First-principles data

1. cubic boron phosphide: r²SCAN largest longitudinal piezoelectric stress constant 0.15 C/m2, maximum longitudinal piezoelectric strain coefficient 0.4 pC/N, largest piezoelectric shear constant d 0.7 pC/N, magnitude of the hydrostatic piezoelectric coefficient dh 0.0 pC/N, maximum longitudinal piezoelectric voltage coefficient g33* 4.9 mV m/N, maximum thickness-mode electromechanical coupling coefficient k_t² 0.1 %
2. Zn2(BO3)(OH) (space group P2_1, no. 4), at a temperature of 300 K: r²SCAN v_median of heat carriers along the axis of smallest κ 1.3 km s⁻¹